Simulation summary

Compound, Symmetry, Case, Functional, r2SCAN molecular adsorption energy of H2O [eV]
Ni, Fm-3m, (111) surface, DFT-r2SCAN, -0.37